DFT results

| Compound | Space group | Theory | Film's extinction coefficient k at 193 nm | Film's refractive index n at 193 nm |
|---|---|---|---|---|
| Ag2SiS3 | Cmc21 | r²SCAN with the gap of HSE06, with independent particles | 1.46 | 2.42 |